DFT results

With r2SCAN, we obtain for hexagonal Dy3CuSiS7 (space group #173) (for T = 600 K) a size of cubic forces relative to harmonic forces in per cent for classical thermal motion of 23, a 4ph percentage of the scattering rate of heat-carrying modes of 12 and a percentage of κ_lat carried by phonon coherences of 22.
Calculations on Hg2Te2O7 (space group C2/c) with r2SCAN yield a calculated band gap of 2.19 eV.